| Formula | Space group | Functional | Remark | M_tot [μB per formula unit] |
|---|---|---|---|---|
| SrY | P-3m1 | r2SCAN | - | 0.7 |
| VZr2Pt2S10 | #164 | rev-vdW-DF2 | another spin order may be lower | 1.05 |
| Hg4SiS6 | #9 | HSE06 | - | 0.00 |
| CoNi2Ga | #123 | vdW-DF-C09 | - | 1.82 |